{"formula": "trigonal cadmium manganese tantalum oxide (Cd2Mn2Ta2O9)", "sg": "P-3c1, no. 165", "xc": "PBE+U", "volume of the conventional unit cell [Å³]": 385.2, "number of formula units Z": 2}
{"formula": "tetragonal cobalt nickel silicide (Co2Ni3Si10)", "sg": "I4/mmm, no. 139", "xc": "LAK", "volume of the unit cell [Å³]": 387.2, "number of formula units Z": 2}